| crystal | symmetry | method | result |
|---|---|---|---|
| trigonal HfSeS | P-3m1, No. 164 | PET-MAD-S 1.6+D3(BJ) (machine-learned potential) | cell volume 284.1 Å³; number of formula units Z 4 |
| monoclinic Fe5F14 (iron fluoride) | C2, No. 5 | r2SCAN+U | cell volume 550.6 Å³; number of atoms in the cell 38; volume per atom 14.49 Å³ |
| rhombohedral SrLa2ZrO6 (strontium lanthanum zirconium oxide) | R3, No. 146 | r2SCAN meta-GGA | cell volume (hexagonal axes) 480.6 Å³; number of atoms in the cell 30 |
| monoclinic Ba8Au2O (barium gold oxide) | C2/m, No. 12 | r2SCAN+rVV10 | cell volume (22 atoms) 977.5 Å³ |